Calculated properties

Ca<sub>4</sub>SbPO (I4mm, tetragonal); r²SCAN (remark: signs depend on the cell's orientation); r<sub>13</sub>: 1.50 pm/V; r<sub>33</sub>: -0.44 pm/V; r<sub>51</sub>: 0.15 pm/V
Ba2Ga7Al (P-4m2); r²SCAN; real dielectric function ε<sub>1</sub>(633 nm): 4.1; optical dielectric constant (imaginary part, 633 nm): 30